Within r2SCAN+U, CsGdMnO3 [Cmcm, orthorhombic] is found to have an electron mass (along a) of 0.47 m_e, an electron mass (along b) of 0.56 m_e and an electron mass (along c) of 0.56 m_e.